{"compound": "SrLaMgTaO₆", "space_group": "Pc, no. 7", "method": "r²SCAN shifted to the HSE06 gap", "refractive index at long wavelengths": 2.00, "electronic permittivity": 3.99, "refractive index at 589 nm": 2.03, "birefringence at long wavelengths": 0.019, "birefringence at 589 nm": 0.020, "Abbe number": 40}